Computed values

[r²SCAN+DMFT at 600 K with a U on the anions, paramagnetic, from the conductivity under 0.5 eV] MgIrO4 (space group P2/c), double counting: following, bands: r2scan, kelvin: 600, wavelength: 633 (remark: as a metal, which may be false): effective plasma frequency ωp from the DMFT optical spectral weight below 0.5 eV = 2.77 eV